Calculated properties

Formula & System & Method & Remark & Binding energy per unit area between the two layers [J m-2] \\
\hline
GaAlSeS & two-dimensional crystal, two monolayers in the same orientation, selenium above sulfur & rVV10 & - & 0.205 \\
InGaSSe$_{2}$ & two-dimensional crystal, two monolayers in the same orientation, selenium above indium & r2SCAN+D3(BJ) & - & 0.275 \\
scandium selenide (Sc$_{2}$Se$_{3}$) & two-dimensional crystal, bilayer, one layer rotated by 180°, Se over deeper-lying Se & rev-vdW-DF2 & doubtful: two programs disagree under rev-vdW-DF2 & 0.281 \\